Simulation summary

Compound  Space group  Theory  Bulk modulus [GPa]
Ni2Si2Th  I4/mmm, no. 139  PBEsol  165
FeGa3Nb2  P63/mmc, no. 194  r2SCAN  167